Within r²SCAN+U, Cr₂V₄O₁₃ in P2₁/c is found to have an E_form of -2.4 eV per atom.
Within r2SCAN meta-GGA, Ba₃SrRu₂O₉ in C2/c is found to have a bulk modulus K of 95 GPa.